Calculated properties

formula, space group, theory, result
cubic SnAu4Mg3, "Im-3m, #229", r²SCAN, mean Bader charge on magnesium atoms 1.62 e; mean Bader charge on gold atoms -1.39 e; mean Bader charge on tin atoms 0.68 e
hexagonal Zn3Cu2Zr3, "P-62m, #189", r²SCAN, ε2^inter(0.5 eV) 52; ε2^inter(0.75 eV) 27; ε2^inter(1 eV) 24; ε2^inter(1.25 eV) 35; ε2^inter(1.5 eV) 39; ε2^inter(2 eV) 19